Computed values

As1 B2 Sb1 (R3m), pressure: 8 GPa by DFT-PBEsol => hole mass (harmonic mean over directions) 0.229 m_e
Hf1 S2 Se6 Sn3 (P3m1) by PBE+D3(BJ) (remark: doubtful) => hole mass (harmonic mean over directions) 1.049 m_e